DFT results

Q: What does r2SCAN give for VFe4Co (P4/mmm, no. 123)?
A: The total spin moment is 10.45 μB per formula unit.